crystal, space group, functional, harmonic heat capacity at 298 K by a learned potential [J/(mol K)]
ZrSeF2, "P-1, no. 2", "PET-MAD, harmonic, at constant volume, on a structure that the potential relaxed and DFT didn't", 87.2